r²SCAN predicts that Cd2ZnTe2Se in Cmc2_1 has a powder d of 23.7 pm/V, a largest d with pump and harmonic polarised alike of 47.3 pm/V and a Miller ratio of 0.102 pm/V.

r²SCAN gives SrZnOS in Cmc2_1 a powder d of 1.00 pm/V, a largest d with pump and harmonic polarised alike of 2.24 pm/V and a Miller ratio of 0.029 pm/V.

r²SCAN predicts that Ag2In2TeS3 in C2 has a powder d of 33.1 pm/V, a largest d with pump and harmonic polarised alike of 59.4 pm/V and a Miller ratio of 0.125 pm/V.

r²SCAN gives rhombohedral Ca3SiO5 in R3m a powder d of 0.37 pm/V, a largest d with pump and harmonic polarised alike of 0.55 pm/V and a Miller ratio of 0.044 pm/V.

r²SCAN predicts that orthorhombic ZnGeN2 in Pna2_1 has a powder d of 2.83 pm/V, a largest d with pump and harmonic polarised alike of 4.58 pm/V and a Miller ratio of 0.031 pm/V.

r²SCAN predicts that Rb3V5O14 in P31m has a powder d of 11.5 pm/V, a largest d with pump and harmonic polarised alike of 15.9 pm/V and a Miller ratio of 0.417 pm/V.

r²SCAN predicts that Li2In2SiS6 in Cc has a powder d of 4.64 pm/V, a largest d with pump and harmonic polarised alike of 8.82 pm/V and a Miller ratio of 0.093 pm/V.

r²SCAN predicts that SrGaSbO in P63mc has a powder d of 7.40 pm/V, a largest d with pump and harmonic polarised alike of 8.84 pm/V and a Miller ratio of 0.021 pm/V.